First-principles data

Calculations on Au2PdMn2 (I4/mmm) with r2SCAN yield a largest local moment of 4.17 Bohr magnetons, a spontaneous magnetization of 0.00 T, a magnitude of the spin polarisation P at the Fermi energy of 0.0 % and an energy of the lowest non-ferromagnetic order relative to the ferromagnetic state of -51 meV per magnetic atom.

Calculations on LuNaTe2 (R-3m) with r2SCAN yield a density ρ of 6.14 g cm⁻³, an energy relative to competing phases of -102 meV per atom and a crystal binding energy relative to isolated atoms of 3.99 eV atom⁻¹.

Calculations on GaNb4ScSi3 (Pc) with r2SCAN yield a density ρ of 6.37 g cm⁻³, an energy relative to competing phases of 20 meV per atom, a crystal binding energy relative to isolated atoms of 5.91 eV atom⁻¹ and a DOS at the Fermi level of 0.21 per eV per atom.

Calculations on TiPaAcBaO6 (R3) with r2SCAN yield a largest local moment of 0.74 Bohr magnetons, a spontaneous magnetization of 0.15 T and an energy of the lowest non-ferromagnetic order relative to the ferromagnetic state of 3 meV per magnetic atom.

With r2SCAN+U, we obtain for Ti4FeMgO10 (Amm2) a density ρ of 3.89 g cm⁻³ and an energy relative to competing phases of 1 meV per atom. Measurements on Mg0.5Fe0.5Ti2O5 (alloy, pseudobrookite, Cmcm) find a density of 3.904 g/cm³ (X-ray).

With r2SCAN, we obtain for Y3BN3F3 (P6_3/m) a density ρ of 5.04 g cm⁻³, an energy relative to competing phases of -8 meV per atom and a crystal binding energy relative to isolated atoms of 6.42 eV atom⁻¹.

Calculations on AlCH (P4/nmm) with HSE06 yield a calculated band gap of 1.77 eV.

With a learned potential, harmonic, on a structure that the potential relaxed and DFT didn't, we obtain for CuPb2F6 (Cmcm) a wavenumber of the lowest-lying q = 0 optical phonon computed with an ML potential (negative for an unstable mode) of -86 cm-1, a highest Γ-point phonon frequency without LO-TO splitting (machine-learning potential) of 542 cm-1, a lowest phonon frequency at cell-doubling wavevectors from a machine-learning potential (negative if imaginary) of -176 cm-1, an imaginary soft-mode frequency from an ML potential (most negative value, 0 if none) of -176 cm-1 and a MLIP maximum phonon frequency of 558 cm-1.

With r2SCAN, we obtain for BaMnZnP2 (I-4m2) a magnetic moment of 0.00 Bohr magnetons per atom.

With r2SCAN, we obtain for CaLaMg2Si2 (P4mm) a largest local moment of 0.21 Bohr magnetons, a spontaneous magnetization of 0.07 T, a magnitude of the spin polarisation P at the Fermi energy of 87 % and an energy of the lowest non-ferromagnetic order relative to the ferromagnetic state of 27 meV per magnetic atom.

With PBEsol+D3, we obtain for ZnSnSe2 (R3m) an elastic tensor component C33 of 63.01 GPa, an elastic tensor component C44 of 10.68 GPa and a VRH Poisson's ratio of 0.320.

With r2SCAN, we obtain for NpPtBi (F-43m) a largest local moment of 3.68 Bohr magnetons, a spontaneous magnetization of 0.00 T, a magnitude of the spin polarisation P at the Fermi energy of 0.0 % and an energy of the lowest non-ferromagnetic order relative to the ferromagnetic state of -18 meV per magnetic atom.

Calculations on wolframite-type MoMnO4 with r2SCAN+U+rVV10 yield a largest local moment of 4.09 Bohr magnetons, a spontaneous magnetization of 0.00 T and an energy of the lowest non-ferromagnetic order relative to the ferromagnetic state of -7 meV per magnetic atom.

Calculations on TaBiS2 (P6_3/mmc) with r2SCAN+rVV10 yield a density ρ of 8.79 g cm⁻³, an energy relative to competing phases of 22 meV per atom, a crystal binding energy relative to isolated atoms of 5.18 eV atom⁻¹ and a DOS at the Fermi level of 0.20 per eV per atom.

Calculations on Mn5MgAs4 (Aea2) with r2SCAN yield a cell volume per atom of 21.5 Å³/atom.

With r2SCAN+rVV10, we obtain for HfSe2S3 (Cmcm) a cell volume per atom of 24.1 Å³/atom.

With r2SCAN, we obtain for VInO4 (Cmcm) a magnetic moment of 0.00 Bohr magnetons per atom.

With PBEsol, we obtain for CuLi2Si2 (I4_1/amd) a magnetic moment of 0.00 Bohr magnetons per atom.

Calculations on SnHgI2 (P-3m1) with r2SCAN with spin-orbit coupling yield a r2SCAN+SOC band gap of 0.13 eV.

Calculations on MgLi2Si (P-6m2) with r2SCAN yield a calculated band gap of 0.00 eV.

Calculations on BaGa2Se4 (Cccm) with r2SCAN+rVV10 yield a calculated lowest direct bandgap of 2.31 eV.

With HSE06, we obtain for orthorhombic perovskite ZrSrO3 (Pnma) a calculated band gap of 5.31 eV.

With r2SCAN, of the electrons alone, at long wavelengths, we obtain for TlPtCsP2 (Cmcm) a Δn of 0.902 and a real part of the refractive index of 3.574.

Calculations on Y4SbO4Br (Cmmm) with r2SCAN+rVV10 yield a heat of formation of -3.22 eV atom⁻¹.